Computed values

compound; symmetry; theory; relative energy E_rel (reference: Cmc21 structure) [meV atom⁻¹]
Al2O3; R-3; rigid-ion Morse (force field); -135.4